Computed values

At the r2SCAN+U+rVV10 level, CsBaFe2Cl8 [C2/m] shows a site moments (Fe) of 3.72 μB.

According to r2SCAN+rVV10, BaAu6Bi2 [Immm] has a plasma frequency of 4.10 eV, a rms Fermi velocity of 6.57 ×10⁵ m/s, a resistivity times mean free path of 20.7 ×10⁻¹⁶ Ω m², a lowest plasma frequency of 3.30 eV, a highest plasma frequency of 4.90 eV and a resistivity times mean free path along best axis of 15.9 ×10⁻¹⁶ Ω m².